Calculated properties

Calculations on BiSc2Yb (space group Cmcm) with r2SCAN+rVV10 yield a shortest Sc–Bi bond length of 3.16 Å, a dNN(Sc–Sc) of 3.17 Å and a shortest Yb–Bi bond length of 3.22 Å.
With DFT-PBEsol, we obtain for Li4NaNBr2(11-20) (space group R-3m) (5.7 Å film) a surface electron affinity of 1.87 eV.
With DFT-HSE06, we obtain for In2AgAuNi (space group P3m1) an electronic DOS in a window of about ±0.2 eV centered on the Fermi energy of 0.339 states/eV per atom.
Calculations on IrNi2 (space group Immm) with DFT-r2SCAN yield a C11 of 449 GPa, a C12 of 200 GPa, a C13 of 127 GPa, a C22 of 334 GPa, a C23 of 186 GPa and a C33 of 458 GPa.
With DFT-HSE06, we obtain for SnGe5N8 (space group F-43m) (on the lattice of SnSi5N8) a mean NN distance of 1.862 Å and a Ge-site bond distance averaged over the first neighbor shell of 1.896 Å.
Calculations on Cu2ZnCdGa2S6 (space group P1) (-2.4% biaxial strain in the (001) plane) with DFT (LDA) yield an effective mass of electrons of 0.13 m_0.
With the Bethe-Salpeter equation for an X-ray absorption spectrum (on r2SCAN's bands), we obtain for In3AsS2 (space group Pmn21) (element: S) a BSE absorption cross-section at the first S K-edge peak of 0.27 Mb.
With DFT-r2SCAN, we obtain for IrAg3I2F6 (space group C2/m) a N(EF) with SOC of 0.26 per eV per atom.
With r2SCAN+rVV10, we obtain for Ag3MgSr2Sb4 (space group P-4m2) a magnitude of the Mg quadrupole coupling constant of 1.63 MHz and a highest NQR transition frequency for Mg of 0.490 MHz.
Calculations on LaLiO2 (space group P21/c) with DFT-r2SCAN yield a shear modulus of 52.6 GPa, a Young's modulus of 136 GPa, a Poisson ratio of 0.29, a calculated density of 5.64 g/cc, a bulk modulus B of 103 GPa and an elastic anisotropy (universal index) of 0.58.
With r2SCAN + SOC, we obtain for Te3Se4 (space group C2/m) (remark: The undoped crystal's own electrons and holes change the coefficient by 10 μV/K or more up to 10²¹ per cm³ at 300 K, up to 10²¹ at 600 K and up to 10²¹ at 900 K, and the second set's often at heavier doping and lower temperature too. Those values, of which some even have their sign reversed, hang on the overlap, and on giving electrons and holes the same relaxation time. r2SCAN can close a real gap. HSE06 gives these bands no gap) an electrical conductivity per relaxation time σ/τ of the undoped material at 300 K of 86 ×10¹⁸ per Ω m s, an electrical conductivity per relaxation time σ/τ of the undoped material at 600 K of 83 ×10¹⁸ per Ω m s and an electrical conductivity per relaxation time σ/τ of the undoped material at 900 K of 80 ×10¹⁸ per Ω m s.
With DFT-r2SCAN, we obtain for BiYO4 (space group P21/c) a convex hull distance ΔE_hull of 0.0 meV atom⁻¹, an E_coh of 5.17 eV/atom, a calculated density of 7.46 g/cc and a formation energy with SOC of -2.129 eV/atom.